Computed values

Compound, Symmetry, Theory, Remark, Result
AlGa4N4As, "I-4m2, No. 119", r2SCAN meta-GGA, -, volume of the unit cell 260.0 Å³; number of atoms in the cell 20
Sn3Se2Te, P-3m1, rSCAN, -, volume of the conventional unit cell 172.7 Å³; number of atoms in the cell 6
Sr2LiGe3, "Fddd, No. 70", r2SCAN+rVV10, -, volume of the unit cell (Z = 16) 2364 Å³; volume per atom 24.63 Å³
Hf2WSi2Ge, Cmmm, r2SCAN meta-GGA, -, unit cell volume 198.6 Å³; number of atoms in the cell 12
IrPdCo2Si2, P4mm, HSE12, doubtful: it relaxed to a cell whose proportions differ from the given one's by over 8%, unit cell volume 77.52 Å³; number of formula units Z 1
defect chalcopyrite Al2ZnSe4, -, DFT-LDA, -, cell volume (14 atoms) 318.8 Å³
In2S3, "R-3c, No. 167", HSE06 hybrid DFT, -, "conventional cell volume (hexagonal axes, 30 atoms) 663.3 Å³; volume per atom 22.11 Å³"
HfCrCN, "R3m, No. 160", SevenNet-l3i5 (machine-learned potential), not the ground state, "volume of the unit cell (hexagonal axes, Z = 3) 126.4 Å³"